Au2CuAl3 [P-3m1] was studied in LDA, where its cell volume V (6 atoms) equals 89.38 Å³ and its volume per atom equals 14.90 Å³.
Within r2SCAN, Ca2HfTe4 [Cmmm] is found to have a volume of the conventional unit cell (Z = 2) of 486.8 Å³.